| Compound | Symmetry | Theory | Remark | Result |
|---|---|---|---|---|
| CsCu2F7 | P4/mmm | r²SCAN | - | conventional cell volume 145.9 Å³; number of formula units Z 1; volume per atom 14.59 Å³ |
| BaPd2S4 | P21/m | r²SCAN | - | unit cell volume 314.6 Å³; number of atoms in the cell 14; volume per atom 22.47 Å³ |
| AgTa2O6 | P4/mmm | r²SCAN | - | conventional cell volume 121.8 Å³; number of atoms in the cell 9 |
| CsCl-type LaSb | Pm-3m | SCAN+rVV10 | - | volume of the conventional unit cell (Z = 1) 61.29 Å³ |
| YIn3O6 | R3 | r²SCAN+D3(BJ) | - | volume of the conventional unit cell (hexagonal axes, Z = 3) 392.8 Å³ |
| L12-ordered CrPt3 | - | MS2 | - | volume of the unit cell (4 atoms) 57.38 Å³; volume per atom 14.34 Å³ |
| Sr2NH | P-3m1 | GGA-PBEsol | - | unit cell volume (4 atoms) 75.85 Å³ |
| Cs3AuGe4 | Pmmn | r²SCAN | - | unit-cell volume (16 atoms) 589.1 Å³ |
| HfMoCo2Si2 | Pmc21 | r²SCAN+rVV10 | - | volume of the unit cell 157.7 Å³; number of formula units Z 2 |
| Pd3Sn | Pmmn | GGA-PBEsol | - | unit cell volume (8 atoms) 125.3 Å³ |
| HfPtS4 | P2/m | PET-MAD-S 1.6+D3(BJ) (machine-learned potential) | - | unit cell volume (6 atoms) 123.2 Å³ |
| HfGaSe | P4/nmm | HSE | - | unit cell volume (Z = 2) 113.2 Å³ |
| Cd2Sn2SiO8 | C2/m | GGA-PBEsol | - | unit cell volume 336.0 Å³; number of formula units Z 2 |
| MgCuSe2 | P3m1 | GGA-PBE | - | unit-cell volume (Z = 1) 95.76 Å³; volume per atom 23.94 Å³ |
| Pd4AgAuSn2 | P4/nmm | r²SCAN | - | unit cell volume 269.2 Å³; number of atoms in the cell 16; volume per atom 16.82 Å³ |
| Rb2K2Sr3CaAs4 | Fmm2 | r²SCAN | - | unit cell volume 1821 Å³; number of formula units Z 4; volume per atom 37.93 Å³ |
| BaIn2Mo2O8 | R-3m | r²SCAN | - | cell volume V (hexagonal axes) 780.0 Å³; number of formula units Z 3 |
| RuCu4Al5 | C2/m | HSE | - | conventional cell volume 283.7 Å³; number of atoms in the cell 20 |
| Ni13CoIr2 | P4/mmm | GGA-PBEsol | - | unit cell volume (Z = 1) 176.2 Å³; volume per atom 11.01 Å³ |
| monoclinic germanium phosphide | - | optB88-vdW | - | unit-cell volume (24 atoms) 521.0 Å³; volume per atom 21.71 Å³ |
| AlBN2 | P3m1 | PET-MAD-S 1.6 (machine-learned potential) | - | volume of the unit cell (4 atoms) 32.82 Å³; volume per atom 8.205 Å³ |
| Ba5CdZn2 | I4/mcm | r²SCAN+rVV10 | - | volume of the unit cell 1330 Å³; number of formula units Z 4 |
| GaAl2As3 | C2221 | r²SCAN | - | volume of the unit cell (Z = 4) 548.3 Å³ |
| Sr4Al3Ga3 | Amm2 | r²SCAN | - | volume of the conventional unit cell (20 atoms) 582.8 Å³ |
| BaFeRhP2 | I-4m2 | GGA-PBEsol | - | unit-cell volume 182.9 Å³; number of atoms in the cell 10 |
| Ba2CaI6 | P21/c | r²SCAN | - | conventional cell volume (18 atoms) 786.6 Å³; volume per atom 43.70 Å³ |
| Nb2TaC3 | Immm | SOGGA | - | cell volume V 131.0 Å³; number of atoms in the cell 12; volume per atom 10.91 Å³ |
| YbAgGe | P-62m | B3LYP | - | cell volume 204.5 Å³; number of formula units Z 3 |
| Na3AlAs2 | Ibam | PET-OMAD-S+D3(BJ) (machine-learned potential) | doubtful: it relaxed to a cell whose proportions differ from the given one's by over 8% | conventional cell volume 521.4 Å³; number of atoms in the cell 24 |
| Al2ZrN3 | P3m1 | r²SCAN | - | cell volume (Z = 13) 859.6 Å³ |
| Ca2TiO4 | I4/mmm | B3LYP | - | cell volume (Z = 2) 176.4 Å³; volume per atom 12.60 Å³ |
| Sc3Ga5BAl3N12 | P31m | GGA-PBEsol | - | conventional cell volume (Z = 1) 270.8 Å³ |